monoclinic InAsTe3 (space group No. 11), orbitals: As In Te; r²SCAN+rVV10; theoretical energy gap of a single layer in vacuum 0.14 eV